With hybrid DFT (HSE06), we obtain for the rhombohedral sodium hexafluoroarsenate(0001) surface (a half-occupied layer of Na termination above 3 F, from the bulk band edges) a surface EA of 3.48 eV.
Calculations on tetragonal V<sub>3</sub>WRu<sub>2</sub> (space group P4/mmm) with DFT (r2SCAN) yield an avg. Bader vol. (V) of 9.5 Å^3, an avg. Bader vol. (W) of 17.8 Å^3 and an avg. Bader vol. (Ru) of 18.0 Å^3.
Calculations on triclinic Bi<sub>6</sub>TiF<sub>22</sub> (space group P-1) with DFT (r2SCAN) yield a shear modulus of 22 GPa and a Young's modulus (Y) of 56 GPa.
Calculations on the monoclinic strontium dialuminate(110) surface (space group C2/c) (AlO termination above O, from the bulk band edges) with DFT (r2SCAN) yield a surface EA of 1.52 eV.
With DFT (r2SCAN), we obtain for Ga3O3(AsO4) (space group R3m) an avg. on-site spring constant k of Ga of 306 N/m, an avg. on-site spring constant k of As of 839 N/m and an avg. on-site spring constant k of O of 289 N/m.
With rVV10, we obtain for a nanosheet of monoclinic Pd<sub>3</sub>NiSe<sub>8</sub> (space group C2/m) (1 layer thick) a cleavage energy E<sub>cl</sub> of 0.66 J/m^2.
With DFT (r2SCAN), we obtain for Mg on Al's site next to Si on Al's site in theta-Al2O3 (space group C2/m) a ΔE relative to the closest pair (lowest found, q = 0, d = 4.31 Å) of 0.22 eV.
Calculations on Se on P's site in Cu2P7 (space group C2/m) (site 8j at 0.12 0.34 0.17, in the growth that favours it most) with r²SCAN with HSE06 band edges yield a formation energy in the +1 charge state with the Fermi level at the valence band maximum of 0.44 eV, a formation energy in the 0 charge state with the Fermi level at the valence band maximum of 0.91 eV and a formation energy in the -1 charge state with the Fermi level at the valence band maximum of 1.89 eV.